{"compound": "YNi2Si2", "space_group": "No. 139", "method": "PBEsol", "volume of the unit cell [Å³]": 145.6, "number of formula units Z": 2}
{"compound": "MgCoPI", "space_group": "No. 25", "method": "MACE-MPA-0 (machine-learned potential)", "volume of the unit cell (4 atoms) [Å³]": 98.13}
{"compound": "B2AsSb", "space_group": "P-4m2", "method": "PBE", "volume of the unit cell [Å³]": 64.15, "number of atoms in the cell": 4}
{"compound": "PZT 50/50", "space_group": "No. 44", "method": "PBEsol", "volume of the unit cell (20 atoms) [Å³]": 266.4, "volume per atom [Å³]": 13.32}
{"compound": "Nb2Ru3In", "space_group": "No. 123", "method": "r2SCAN", "volume of the unit cell [Å³]": 96.18, "number of atoms in the cell": 6}
{"compound": "MgCd2Te3", "space_group": "No. 156", "method": "PET-OMAD-S (machine-learned potential)", "volume of the unit cell (Z = 1) [Å³]": 203.6, "volume per atom [Å³]": 33.94}
{"compound": "Ti5CrN6", "space_group": "No. 12", "method": "SevenNet-0 (machine-learned potential)", "remark": "not the ground state", "volume of the unit cell (Z = 2) [Å³]": 227.5}
{"compound": "GeSb2S4", "space_group": "No. 160", "method": "rev-vdW-DF2", "volume of the unit cell (hexagonal axes, Z = 3) [Å³]": 488.5}
{"compound": "RhCu", "space_group": "No. 221", "method": "MS-B86bl", "volume of the unit cell [Å³]": 25.46, "number of atoms in the cell": 2}
{"compound": "Pb2Sb2O5", "space_group": "P-3m1", "method": "rVV10", "volume of the unit cell (Z = 1) [Å³]": 154.1}
{"compound": "Ba2BiZnS5", "space_group": "No. 36", "method": "r²SCAN+rVV10", "volume of the unit cell [Å³]": 934.6, "number of atoms in the cell": 36}
{"compound": "Hf3O4H4", "space_group": "No. 11", "method": "r2SCAN", "volume of the unit cell [Å³]": 389.8, "number of atoms in the cell": 44}
{"compound": "Mg4Zn2S3Se3", "space_group": "No. 156", "method": "MACE-MPA-0 (machine-learned potential)", "volume of the unit cell [Å³]": 289.1, "number of formula units Z": 1}
{"compound": "WMoN", "space_group": "No. 10", "method": "MACE-MPA-0 (machine-learned potential)", "volume of the unit cell (Z = 2) [Å³]": 71.62}
{"compound": "mercury selenide", "space_group": "No. 63", "method": "r²SCAN+D4", "volume of the unit cell (Z = 4) [Å³]": 237.4, "volume per atom [Å³]": 29.67}
{"compound": "Ac4Ni4Hf3Sn4F8", "space_group": "No. 156", "method": "HSE06", "volume of the unit cell [Å³]": 428.0, "number of atoms in the cell": 23}